First-principles data

BaO6V2 (space group #60) by r2SCAN meta-GGA -> M_tot per f.u. 0.00 μ_B
FeO3Pb (space group #148) by OFR2 -> M_tot per f.u. 2.0 μ_B
AmF7Si (space group #4) by r2SCAN meta-GGA -> M_tot per f.u. 6.00 μ_B
InSbSe (space group #6) by r2SCAN+rVV10 -> magnetic moment 0.00 μB per formula unit